DFT results

DFT (r2SCAN) run on Fe-Co-Pd compound FeCoPd6 (P4/mmm) finished: total magnetic moment per formula unit = 7.69 μB
DFT (r2SCAN) run on Sc-Ti-In compound Sc3Ti3In2 (Amm2) (remark: another spin order may be lower) finished: total magnetic moment per formula unit = 6.14 μB
DFT-PBEsol run on calcium manganese bismuth oxide Ca2MnBiO6 (C2/m) (remark: other calculations of this phase find no net moment) finished: total magnetic moment per formula unit = 2.74 μB
optPBE-vdW run on barium cerium cobalt oxide BaCeCo2O6 (P4/mmm) (remark: doubtful; another spin order may be lower) finished: total magnetic moment per formula unit = 1.57 μB
r2SCAN+U run on iron titanium vanadium oxide FeTiV4O12 (C2) finished: total magnetic moment per formula unit = 0.00 μB
r2SCAN+rVV10 run on copper tin telluride Cu2SnTe3 (Imm2) finished: total magnetic moment per formula unit = 0.00 μB
DFT-PBE run on cesium iron titanium oxide Cs3Fe2Ti2O8 (P-4) finished: total magnetic moment per formula unit = 0.00 μB
r2SCAN+U run on silver nickel iridium oxide AgNi2IrO6 (R3) finished: total magnetic moment per formula unit = 2.11 μB
r2SCAN+U run on Sr2NiPoO6 (I4/m) finished: total magnetic moment per formula unit = 0.00 μB
DFT-PBE run on aluminum chromium oxide AlCrO2 (P2/c) finished: total magnetic moment per formula unit = 0.00 μB
DFT (r2SCAN) run on AgCu7Sb8F48 (Fm-3m) (remark: the magnetic order is undecided) finished: total magnetic moment per formula unit = 0.26 μB
r2SCAN+U run on NaCo2F5 (Cmcm) finished: total magnetic moment per formula unit = 0.00 μB
DFT (r2SCAN) run on gadolinium bismuth oxide GdBi3O6 (Ia-3) (remark: the magnetic order is undecided) finished: total magnetic moment per formula unit = 7.0 μB
r2SCAN+rVV10 run on ZrSeS (P21/m) finished: total magnetic moment per formula unit = 0.00 μB
DFT (r2SCAN) run on hafnium zirconium iodide HfZrI8 (P-1) finished: total magnetic moment per formula unit = 0.00 μB
PBE+U run on potassium manganese copper fluoride K4MnCu3F12 (Cmmm) (remark: another spin order may be lower) finished: total magnetic moment per formula unit = 2.10 μB
DFT (r2SCAN) run on K2Pt4As2P (I-4m2) finished: total magnetic moment per formula unit = 0.00 μB
DFT (r2SCAN) run on magnesium niobium nitride MgNb4N3 (R-3m) finished: total magnetic moment per formula unit = 0.00 μB
hybrid DFT (HSE06) run on ErAgTe2 (P-421m) (remark: 4f moments left out) finished: total magnetic moment per formula unit = 0.00 μB
DFT-PBEsol run on Zr-Ti-Mn-Al compound Zr35Ti36MnAl36 (R-3m) (remark: the magnetic order is undecided) finished: total magnetic moment per formula unit = 2.48 μB
DFT (r2SCAN) run on Rb-Pd compound RbPd2 (Fd-3m) finished: total magnetic moment per formula unit = 0.00 μB
DFT (r2SCAN) run on Cu5Be2Si2BS10 (I-4) finished: total magnetic moment per formula unit = 0.00 μB
DFT (r2SCAN) run on Fe-Ir-Be compound Fe2IrBe (P42/mmc) finished: total magnetic moment per formula unit = 5.98 μB
r2SCAN+rVV10 run on indium bismuth oxide In33Bi31O (Pm) finished: total magnetic moment per formula unit = 0.00 μB
r2SCAN+rVV10 run on copper niobium fluoride CuNbF8 (P21/c) finished: total magnetic moment per formula unit = 0.00 μB
DFT-PBEsol run on cubic perovskite SrCoO3 (Pm-3m) (remark: doubtful) finished: total magnetic moment per formula unit = 2.47 μB
DFT (r2SCAN) run on cesium zinc vanadium fluoride CsZnVF6 (Imma) (remark: other calculations of this phase find no net moment) finished: total magnetic moment per formula unit = 2.00 μB
r2SCAN+U run on potassium barium vanadium fluoride K2Ba2V3F12 (R-3) (remark: the magnetic order is undecided) finished: total magnetic moment per formula unit = 3.00 μB
WC run on cobalt thallium oxide Co3Tl2O8 (C2/m) (remark: another spin order may be lower) finished: total magnetic moment per formula unit = 0.87 μB
r2SCAN+U+rVV10 run on silver manganese chloride AgMnCl3 (R-3) finished: total magnetic moment per formula unit = 0.00 μB
r2SCAN+rVV10 run on GdIn23As8Se24 (Cm) (remark: the magnetic order is undecided) finished: total magnetic moment per formula unit = 7.00 μB
r2SCAN+rVV10 run on AgCuCdGeSe4 (I-4) finished: total magnetic moment per formula unit = 0.00 μB